DFT results

With r2SCAN+rVV10, against HSE06's band edges, we obtain for a H_i center in Ca5Bi2Mg2TeI6 (P3m1, #156) (remark: relaxed again to a c axis 6% shorter than its try's) a defect's donor level, below the conduction-band bottom of 1.46 eV, a defect's acceptor level, above the valence-band top of 0.42 eV, a defect's deepest level, from the nearer band edge of 0.42 eV and a formation energy of interstitial H⁺ at the valence-band top of 1.55 eV. Calculations on Be on Bi's site in Bi2TeO6 (Cmce) with r2SCAN, against HSE06's band edges yield a defect's donor level, below the conduction-band bottom of 1.77 eV, a defect's acceptor level, above the valence-band top of 1.07 eV and a defect's deepest level, from the nearer band edge of 1.07 eV.